Ca3Mn2O6 [I4/mmm] by HSE06 => calculated E_gap 2.81 eV